First-principles data

Compound; Symmetry; Method; Bandgap pressure coefficient α_P [meV/GPa]; Calculated ∂E_g/∂(ln V) [eV]; Calculated direct band gap deformation potential ∂E_g,dir/∂ln V [eV]; Modulus of hydrostatic compression [GPa]
SnPO3F; P21/c; r2SCAN+rVV10; -128; 2.93; 2.93; 22.9